Q: What does r²SCAN with HSE06 band edges give for a Mg-on-Sn antisite (MgSn) in orthorhombic MgSnN$_{2}$ (in equilibrium with the host's decomposition products)?
A: The defect formation energy of the -1 charge state for E$_{F}$ at the valence band edge is 4.27 eV and the defect formation energy of the -2 charge state for E$_{F}$ at the valence band edge is 5.72 eV.

Task: estimate the r²SCAN with HSE06 band edges result for O vacancy in Li4WO5 (P-1) (site 2i at 0.28 0.01 0.25, in the growth that favours it most) (remark: further charges may be stable).
Answer: defect formation energy of the +2 charge state for E$_{F}$ at the valence band edge -5.76 eV, defect formation energy of the +1 charge state for E$_{F}$ at the valence band edge -2.00 eV and defect formation energy of the 0 charge state for E$_{F}$ at the valence band edge 2.31 eV

Q: What does r²SCAN with HSE06 band edges give for an Al-for-C substitution (AlC) in 8H-SiC (P6$_{3}$mc) (2b site (1/3, 2/3, 0.22), under the growth conditions most favorable for the defect) (remark: further charges may be stable)?
A: The defect formation energy of the +3 charge state for E$_{F}$ at the valence band edge is 4.37 eV, the defect formation energy of the +2 charge state for E$_{F}$ at the valence band edge is 5.01 eV, the defect formation energy of the +1 charge state for E$_{F}$ at the valence band edge is 6.08 eV, the defect formation energy of the 0 charge state for E$_{F}$ at the valence band edge is 7.27 eV and the defect formation energy of the -1 charge state for E$_{F}$ at the valence band edge is 9.23 eV.

Q: What does r²SCAN with HSE06 band edges give for a Ca-on-Zr antisite (CaZr) in Ca$_{2}$ZrO$_{4}$ (Pbam) (in the growth regime where the defect forms most readily) (remark: further charges may be stable)?
A: The defect formation energy of the -1 charge state for E$_{F}$ at the valence band edge is 3.85 eV and the defect formation energy of the -2 charge state for E$_{F}$ at the valence band edge is 5.56 eV.

Q: What does r²SCAN with HSE06 band edges give for Tm on Sr's site in SrSc2F8 (C2/m) (in the growth that favours it most) (remark: further charges may be stable)?
A: The defect formation energy of the +1 charge state for E$_{F}$ at the valence band edge is -5.56 eV and the defect formation energy of the 0 charge state for E$_{F}$ at the valence band edge is 1.69 eV.

Q: What does r²SCAN with HSE06 band edges give for interstitial Sr (Sr$_{i}$) in SrTiO$_{3}$ (Imma) (in the growth regime where the defect forms most readily) (remark: By its imaginary polar vibration the perfect crystal would distort at 0 K, and these numbers are for the undistorted form)?
A: The defect formation energy of the +2 charge state for E$_{F}$ at the valence band edge is 0.07 eV, the defect formation energy of the +1 charge state for E$_{F}$ at the valence band edge is 3.45 eV and the defect formation energy of the 0 charge state for E$_{F}$ at the valence band edge is 6.83 eV.

Task: estimate the r²SCAN+rVV10 with HSE06 band edges result for a Te-on-Zn antisite (TeZn) in ordered Cd$_{0.75}$Zn$_{0.25}$Te (P-43m) (in the growth regime where the defect forms most readily).
Answer: defect formation energy of the -3 charge state for E$_{F}$ at the valence band edge 6.35 eV

Task: estimate the r²SCAN+rVV10 with HSE06 band edges result for Al on Zn's site in ZnIn2Se2S2 (P1) (in the growth that favours it most).
Answer: defect formation energy of the +1 charge state for E$_{F}$ at the valence band edge -1.12 eV, defect formation energy of the 0 charge state for E$_{F}$ at the valence band edge 1.04 eV and defect formation energy of the -1 charge state for E$_{F}$ at the valence band edge 3.78 eV

Task: estimate the r²SCAN with HSE06 band edges result for a Sb-for-Sn substitution (SbSn) in SrSnS$_{3}$ (Pnma) (in the growth regime where the defect forms most readily).
Answer: defect formation energy of the +1 charge state for E$_{F}$ at the valence band edge -0.42 eV and defect formation energy of the -1 charge state for E$_{F}$ at the valence band edge 1.67 eV

Q: What does r²SCAN with HSE06 band edges give for an Ag-site vacancy (VAg) in AgCuS (Cmcm) (in the growth regime where the defect forms most readily)?
A: The defect formation energy of the 0 charge state for E$_{F}$ at the valence band edge is 0.40 eV and the defect formation energy of the -1 charge state for E$_{F}$ at the valence band edge is 0.45 eV.

Q: What does r²SCAN with HSE06 band edges give for a N-for-O substitution (NO) in Ba$_{2}$WO$_{3}$F$_{4}$ (Cc) (4a position (0.37, 0.06, 0.79), optimal growth conditions for forming this defect) (remark: further charges may be stable)?
A: The defect formation energy of the +2 charge state for E$_{F}$ at the valence band edge is -1.14 eV, the defect formation energy of the +1 charge state for E$_{F}$ at the valence band edge is 0.70 eV, the defect formation energy of the 0 charge state for E$_{F}$ at the valence band edge is 2.86 eV and the defect formation energy of the -1 charge state for E$_{F}$ at the valence band edge is 5.07 eV.

Q: What does r²SCAN+rVV10 with HSE06 band edges give for a C-for-As substitution (CAs) in K$_{3}$AlAs$_{2}$ (P-1) (most favourable growth environment for this defect, position 2i, (x, y, z) = (0.37, 0.28, 0.65)) (remark: further charges may be stable)?
A: The defect formation energy of the +3 charge state for E$_{F}$ at the valence band edge is 2.27 eV, the defect formation energy of the +2 charge state for E$_{F}$ at the valence band edge is 1.86 eV, the defect formation energy of the +1 charge state for E$_{F}$ at the valence band edge is 2.41 eV, the defect formation energy of the 0 charge state for E$_{F}$ at the valence band edge is 2.80 eV and the defect formation energy of the -1 charge state for E$_{F}$ at the valence band edge is 3.98 eV.

Q: What does r²SCAN with HSE06 band edges give for a Zn-site vacancy (VZn) in Cu$_{2}$ZnSnS$_{4}$ (I-42m) (in the growth regime where the defect forms most readily) (remark: further charges may be stable)?
A: The defect formation energy of the -1 charge state for E$_{F}$ at the valence band edge is 2.25 eV and the defect formation energy of the -2 charge state for E$_{F}$ at the valence band edge is 2.51 eV.

Q: What does r²SCAN with HSE06 band edges give for a C-for-O substitution (CO) in orthorhombic-I ZrO$_{2}$ (Wyckoff 8c, x = 0.0, y = 0.02, z = 0.74, in the chemical potential limit that most favors the defect)?
A: The defect formation energy of the +4 charge state for E$_{F}$ at the valence band edge is -7.31 eV, the defect formation energy of the +3 charge state for E$_{F}$ at the valence band edge is -4.65 eV, the defect formation energy of the +1 charge state for E$_{F}$ at the valence band edge is 1.49 eV, the defect formation energy of the -1 charge state for E$_{F}$ at the valence band edge is 7.44 eV and the defect formation energy of the -2 charge state for E$_{F}$ at the valence band edge is 10.51 eV.

Q: What does r²SCAN+rVV10 with HSE06 band edges give for a Br-for-Se substitution (BrSe) in 2H-WSe$_{2}$ (P6$_{3}$/mmc) (in the growth regime where the defect forms most readily)?
A: The defect formation energy of the +1 charge state for E$_{F}$ at the valence band edge is 0.84 eV, the defect formation energy of the 0 charge state for E$_{F}$ at the valence band edge is 2.05 eV and the defect formation energy of the -1 charge state for E$_{F}$ at the valence band edge is 3.62 eV.

Task: estimate the r²SCAN with HSE06 band edges result for a Si-site vacancy (VSi) in wurtz-stannite Cu$_{2}$CdSiS$_{4}$ (in the growth regime where the defect forms most readily).
Answer: defect formation energy of the -4 charge state for E$_{F}$ at the valence band edge 9.93 eV

Task: estimate the r²SCAN with HSE06 band edges result for a vanadium-site vacancy (v$_{V}$) in zircon-type LuVO$_{4}$ (I4$_{1}$/amd) (in the growth regime where the defect forms most readily) (remark: further charges may be stable).
Answer: defect formation energy of the +2 charge state for E$_{F}$ at the valence band edge 1.66 eV, defect formation energy of the +1 charge state for E$_{F}$ at the valence band edge 3.42 eV, defect formation energy of the 0 charge state for E$_{F}$ at the valence band edge 6.43 eV, defect formation energy of the -1 charge state for E$_{F}$ at the valence band edge 9.40 eV and defect formation energy of the -2 charge state for E$_{F}$ at the valence band edge 13.12 eV

Q: What does r²SCAN with HSE06 band edges give for a Nd-for-Mg substitution (NdMg) in MgNH (P6/m) (6j site at (0.07, 0.43, 0), in equilibrium with the host's decomposition products)?
A: The defect formation energy of the +1 charge state for E$_{F}$ at the valence band edge is -1.48 eV.

Task: estimate the r²SCAN with HSE06 band edges result for Cu on Sn's site in Cu6SnWSe8 (F-43m) (in the growth that favours it most).
Answer: defect formation energy of the -2 charge state for E$_{F}$ at the valence band edge 2.30 eV and defect formation energy of the -3 charge state for E$_{F}$ at the valence band edge 4.02 eV

Q: What does r²SCAN+rVV10 with HSE06 band edges give for Mg vacancy in MgCdZn2Te4 (I-42m) (in the growth that favours it most) (remark: further charges may be stable)?
A: The defect formation energy of the +3 charge state for E$_{F}$ at the valence band edge is 1.77 eV, the defect formation energy of the +2 charge state for E$_{F}$ at the valence band edge is 1.75 eV, the defect formation energy of the 0 charge state for E$_{F}$ at the valence band edge is 1.90 eV, the defect formation energy of the -1 charge state for E$_{F}$ at the valence band edge is 2.24 eV and the defect formation energy of the -2 charge state for E$_{F}$ at the valence band edge is 3.08 eV.

Task: estimate the r²SCAN+rVV10 with HSE06 band edges result for an Al-for-Zn substitution (AlZn) in ordered ZnTe$_{0.75}$Se$_{0.25}$ (P-43m) (in the growth regime where the defect forms most readily) (remark: further charges may be stable).
Answer: defect formation energy of the +1 charge state for E$_{F}$ at the valence band edge -0.75 eV and defect formation energy of the 0 charge state for E$_{F}$ at the valence band edge 1.31 eV

Task: estimate the r²SCAN with HSE06 band edges result for a Si-on-P antisite (SiP) in BaSi$_{7}$P$_{10}$ (P1) (1a position (0.92, 0.64, 0.17), optimal growth conditions for forming this defect) (remark: further charges may be stable).
Answer: defect formation energy of the +1 charge state for E$_{F}$ at the valence band edge 0.22 eV, defect formation energy of the 0 charge state for E$_{F}$ at the valence band edge 1.20 eV and defect formation energy of the -1 charge state for E$_{F}$ at the valence band edge 2.03 eV

Task: estimate the r²SCAN with HSE06 band edges result for Dy on Cd's site in Cd3SiO5 (P4/nmm) (site 4d at 0 0 0, in the growth that favours it most) (remark: further charges may be stable).
Answer: defect formation energy of the +1 charge state for E$_{F}$ at the valence band edge -2.19 eV and defect formation energy of the 0 charge state for E$_{F}$ at the valence band edge 0.31 eV

Q: What does r²SCAN with HSE06 band edges give for an O-for-F substitution (OF) in BaTiF$_{6}$ (R-3m) (in the growth regime where the defect forms most readily)?
A: The defect formation energy of the 0 charge state for E$_{F}$ at the valence band edge is 2.07 eV and the defect formation energy of the -1 charge state for E$_{F}$ at the valence band edge is 5.55 eV.